Simulation summary

CsI2Rb2 (No. 164)
functional: rev-vdW-DF2
theoretical isolated monolayer bandgap: 0.00 eV